Computed values

With r2SCAN, we obtain for MnNi3Ga2 [P4/mmm] a magnetic moment of 0.00 μB/formula unit.

Calculations on FeLu₂MnO₆ [P2₁/c] with r2SCAN yield a net magnetic moment of 4.0 μB per formula unit.

Calculations on Pd2MnSn [Fm-3m] with HSE06+D3 yield a magnetic moment of 4.5 μB per formula unit.

With HSE06, we obtain for BiCu₃O₄Pb [P2/c] a net moment per formula unit of 0.00 μB.